DFT results

Sr<sub>2</sub>Ga<sub>3</sub>Al<sub>5</sub> in Ibam, #72 by r2SCAN → interband ε2 (0.5 eV) 31, interband ε2 (0.75 eV) 33, interband ε2 (1 eV) 24, interband ε2 (1.25 eV) 21, interband ε2 (1.5 eV) 25, interband ε2 (2 eV) 32
In<sub>5</sub>N<sub>3</sub>As<sub>2</sub> in R-3m, #166, (11-20) surface, 5.2-Å-thick slab by r2SCAN+D4 → surface electron affinity 3.9 eV
LiInSi in F-43m by r2SCAN+rVV10 → energy of formation -0.2 eV per atom
BaAl<sub>4</sub> in I4/mmm, #139 by PBEsol+D3(BJ) → density of states within about 0.4 eV of the Fermi level 0.285 states/eV per atom
Y<sub>2</sub>Cr<sub>3</sub>Sn<sub>5</sub> in Pmmn, #59 by r2SCAN → net moment 0.4 μB per atom
TiNbVO6 in P21 by r2SCAN → energy of formation -3.0 eV per atom
CdSe(000-1) covered by Zr by r2SCAN → interface energy -1.29 J/m²
NiCr3(PO4)4 in Pm by r2SCAN+U shifted to the HSE06 gap → calculated onset above band gap 0.07 eV, onset of direct absorption at 10 per μm 1.46 eV, direct absorption at 589 nm 8.4 per μm, efficiency of an ideal solar cell 0.5 μm thick by direct absorption 30.8 %